Computed values

Q: What does hybrid DFT (HSE06) give for MgBe2Te3 in Cc, No. 9?
A: The bulk modulus K at the HSE06 level is 51 GPa, the G_HSE06 is 28 GPa and the Young's modulus E from the HSE06 hybrid functional is 71 GPa.